Formula & Symmetry & Method & Result \\
\hline
Mn$_2$NbSc & P4/mmm & PBEsol & cell volume 58.43 Å³; number of formula units Z 1 \\
rocksalt lanthanum monotelluride & Fm-3m & r2SCAN0 & cell volume (Z = 4) 270.8 Å³ \\
Hf5W4 & I4/mmm & r2SCAN & cell volume (Z = 2) 341.7 Å³; volume per atom 18.98 Å³ \\
HgO (mercuric oxide) & Cmcm & rev-vdW-DF2 & cell volume 142.8 Å³; number of atoms in the cell 8 \\
ordered In$_{0.5}$Ga$_{0.5}$P$_{0.5}$Sb$_{0.5}$ & R3m & PBE+D3(BJ) & cell volume (hexagonal axes, 12 atoms) 330.5 Å³ \\
ZnPbO$_2$ & P4mm & LDA & cell volume 60.98 Å³; number of atoms in the cell 4 \\
SnMn$_3$C & Pm-3m & r2SCAN & cell volume (5 atoms) 68.50 Å³ \\
FeRuO4 & P21/c & r2SCAN & cell volume 124.2 Å³; number of formula units Z 2 \\
body-centered cubic sodium & - & PBEsol & cell volume (2 atoms) 72.74 Å³ \\
body-centered cubic lithium & - & PET-MAD-S 1.6 (machine-learned potential) & cell volume 42.73 Å³; number of atoms in the cell 2 \\
AuNaBr$_4$ & P-1 & r2SCAN+rVV10 & cell volume (Z = 1) 179.7 Å³; volume per atom 29.95 Å³ \\
GeSi2O6 & C2 & LDA & cell volume (Z = 2) 217.7 Å³ \\
NbNa$_7$O$_6$ & R3 & MACE-MPA-0 (machine-learned potential) & cell volume (hexagonal axes) 571.9 Å³; number of formula units Z 3; volume per atom 13.62 Å³ \\
Cd$_7$Ag$_4$La & I-4 & r2SCAN & cell volume 1021 Å³; number of formula units Z 4 \\
L12 Rh$_3$Ti & - & PBEsol & cell volume (Z = 1) 54.82 Å³ \\
TcNiSbO$_7$ & P-3 & r2SCAN+U+rVV10 & cell volume (Z = 2) 262.8 Å³; volume per atom 13.14 Å³ \\
ordered La$_2$Sn$_{0.5}$Si$_{0.5}$Te & P2/m & r2SCAN+rVV10 & cell volume 269.8 Å³; number of atoms in the cell 8 \\
NbZn2Tl & P4/mmm & HSE06 & cell volume 68.91 Å³; number of atoms in the cell 4 \\
Ti3N & R-3c & r2SCAN & cell volume (hexagonal axes) 330.3 Å³; number of formula units Z 6 \\
Pb$_4$MgSe$_5$ & C2/m & SevenNet-l3i5 (machine-learned potential) & cell volume 563.8 Å³; number of formula units Z 2 \\
NiSrN & Pnma & r2SCAN & cell volume 625.0 Å³; number of formula units Z 12 \\
InRhCa & P-62m & r2SCAN & cell volume (Z = 3) 194.1 Å³ \\
InAgLi$_2$Cl$_6$ & R3 & optB88-vdW & cell volume (hexagonal axes, 30 atoms) 658.5 Å³; volume per atom 21.95 Å³ \\
La$_2$O$_2$Cl$_5$ & Cmmm & LDA+U & cell volume 841.3 Å³; number of atoms in the cell 18; volume per atom 46.74 Å³ \\